* SbTaTi in I4/mmm, #139: DFT (r2SCAN) magnetic moment 0.00 μB/formula unit